Task: estimate the PBEsol+DMFT result for CoNiAg (space group I4mm).
Answer: highest long-lived on-site d-electron moment in the paramagnetic (PM) phase 1.487 μ_B, highest instantaneous on-site magnetic moment of the d electrons 1.809 μ_B and mass enhancement m*/m 5.415